First-principles data

Q: What does r2SCAN+rVV10 give for BiNbO4 (C2/c)?
A: The unit cell volume (24 atoms) is 312.7 Å³.

Task: estimate the rigid-ion Morse (force field) result for Li2Sr2Mg2O5 (P-3m1).
Answer: unit cell volume 128.2 Å³, number of formula units Z 1 and volume per atom 11.65 Å³

Task: estimate the PET-OMat-S (machine-learned potential) result for CdZn5Se6 (P-4m2).
Answer: unit cell volume 295.2 Å³ and number of atoms in the cell 12

Q: What does LDA give for ordered InTe0.5S0.5 (Pmn21)?
A: The unit cell volume is 214.5 Å³, the number of atoms in the cell is 8 and the volume per atom is 26.81 Å³.

Task: estimate the r2SCAN+rVV10 result for BiTe2Br4 (P-1).
Answer: unit cell volume 492.1 Å³ and number of atoms in the cell 14

Q: What does r²SCAN give for ZrNi5 (P6/mmm)?
A: The unit cell volume is 74.94 Å³ and the number of atoms in the cell is 6.

Task: estimate the r²SCAN result for KLaTi2O6 (Fm-3m).
Answer: unit cell volume (40 atoms) 475.0 Å³ and volume per atom 11.88 Å³

Task: estimate the r²SCAN result for Nb2InC (R3m).
Answer: unit cell volume (hexagonal axes) 189.3 Å³ and number of formula units Z 3

Task: estimate the rigid-ion Morse (force field) result for SnGe2SiO8 (P2/m).
Answer: unit cell volume (12 atoms) 116.8 Å³

Task: estimate the GGA-PBEsol result for Pt9Al2Sn (P-3m1).
Answer: unit cell volume 180.6 Å³, number of atoms in the cell 12 and volume per atom 15.05 Å³

Q: What does GGA-PBE give for Sc2O3 (C2/m)?
A: The unit cell volume (20 atoms) is 265.1 Å³.

Task: estimate the r²SCAN result for Ta10As3Se2 (Cmme).
Answer: unit cell volume (Z = 4) 1118 Å³

Q: What does HSE give for CaWO4 (I41/a)?
A: The unit cell volume (24 atoms) is 317.3 Å³.

Task: estimate the r²SCAN result for W2Rh9Ga (P4/mmm).
Answer: unit cell volume (Z = 1) 168.0 Å³ and volume per atom 14.00 Å³

Task: estimate the PET-OMat-S (machine-learned potential) result for pyrite PdSe2.
Answer: unit cell volume (Z = 4) 247.8 Å³

Task: estimate the GGA-PBEsol result for NdFeSi (P4/nmm).
Answer: unit cell volume 110.4 Å³ and number of atoms in the cell 6

Task: estimate the r²SCAN result for TiCu (Cmmm).
Answer: unit cell volume (Z = 4) 112.2 Å³

Task: estimate the AM05 result for Na2GeBr2Cl2 (Cmmm).
Answer: unit cell volume (14 atoms) 387.5 Å³

Task: estimate the GGA-PBEsol result for InGaAsSb (P4mm).
Answer: unit cell volume 100.7 Å³, number of formula units Z 1 and volume per atom 25.18 Å³

Q: What does Tersoff (force field) give for Si7C (P-43m)?
A: The unit cell volume (8 atoms) is 135.3 Å³.

Task: estimate the LDA result for In2GaB6 (R-3m).
Answer: unit cell volume (hexagonal axes, Z = 3) 286.9 Å³

Task: estimate the GGA-PBE result for ordered K0.25Na0.75F (Pm-3m).
Answer: unit cell volume (8 atoms) 121.4 Å³ and volume per atom 15.17 Å³

Task: estimate the PBE+D3 result for Sr2ZnSn2OS6 (P-421m).
Answer: unit cell volume 587.0 Å³ and number of formula units Z 2

Task: estimate the r²SCAN result for Ir3Se8 (R-3).
Answer: unit cell volume (hexagonal axes, Z = 3) 654.7 Å³ and volume per atom 19.84 Å³

Task: estimate the r²SCAN result for BaIrCu2 (R-3m).
Answer: unit cell volume (hexagonal axes, 12 atoms) 258.8 Å³

Task: estimate the r²SCAN result for PtPdGeSi (P4mm).
Answer: unit cell volume (Z = 1) 60.69 Å³ and volume per atom 15.17 Å³

Q: What does MACE-MPA-0 (machine-learned potential) give for Sn3Ge3P8 (P-6)?
A: The unit cell volume is 386.1 Å³ and the number of formula units Z is 1.

Task: estimate the r²SCAN result for La2Ni3InSn4 (P-4m2).
Answer: unit cell volume (Z = 1) 217.9 Å³ and volume per atom 21.79 Å³

Q: What does r²SCAN give for Ga2TeSeCl2 (P21)?
A: The unit cell volume is 340.4 Å³ and the number of formula units Z is 2.

Q: What does r2SCAN+rVV10 give for LiVPtHg (F-43m)?
A: The unit cell volume (Z = 4) is 239.3 Å³ and the volume per atom is 14.96 Å³.

Q: What does GGA-PBEsol give for InZnVF6 (P312)?
A: The unit cell volume (9 atoms) is 143.5 Å³ and the volume per atom is 15.94 Å³.

Q: What does r2SCAN+rVV10 give for AuGeTe (Pmn21)?
A: The unit cell volume is 154.0 Å³, the number of atoms in the cell is 6 and the volume per atom is 25.66 Å³.